Gd₅Si₃C (space group No. 193) | DFT-r2SCAN | net magnetization: 0.00 μB per atom
La₃CoAlS₇ (space group No. 173) | DFT-r2SCAN | net magnetization: 0.00 μB per atom
Co₅Zn₂GaB₂ (space group No. 127) | DFT-r2SCAN | net magnetization: 0.00 μB per atom
Mn₃Fe₂Co, (010)-cut slab, about 8 Å thick, orientation given in the ordered crystal's axes, with nickel in place of the outermost manganese | DFT-r2SCAN | net magnetization: 2.56 μB per atom
Ba₄Rh₃ZrO₁₂ (space group No. 166) | DFT-r2SCAN | net magnetization: 0.00 μB per atom
Zr₃TiSn (space group No. 14) | DFT-r2SCAN | net magnetization: 0.00 μB per atom
Co₆Al₅Si (space group No. 65) | DFT-r2SCAN | net magnetization: 0.00 μB per atom
MnSnNi₆ (space group No. 123), superlattice with a 1 + 1 repeat | DFT-PBEsol | net magnetization: 0.57 μB per atom
PbCuPt2O6 (space group Cmmm), on the lattice of PbPdPt2O6 | DFT (LDA) | net magnetization: 0.00 μB per atom
Co₃Pt₄Cu₅ (space group No. 156), +1.5% uniaxial deformation along [11-20], cell otherwise fixed | DFT-r2SCAN | net magnetization: 0.51 μB per atom
Cs2CuCl3F (space group Immm) | r²SCAN+rVV10 | net magnetization: 0.00 μB per atom
SbAs₂I₉ (space group No. 143) | r²SCAN+rVV10 | net magnetization: 0.00 μB per atom
Sc₃FeIn₃Ge₂ (space group No. 189), (10-10) surface plane, film thickness 6.1 Å | r²SCAN+SOC | net magnetization: 0.24 μB per atom
Tl₂Cr₂VSe₆ (space group No. 12) | DFT-r2SCAN | net magnetization: 0.65 μB per atom
VPt3Se4Te4 (space group P3m1), spins alternating (0001) planes | HSE06+D3(BJ) | net magnetization: 0.00 μB per atom
KMo₂Br₁₁ (space group No. 2) | r²SCAN+U+rVV10 | net magnetization: 0.14 μB per atom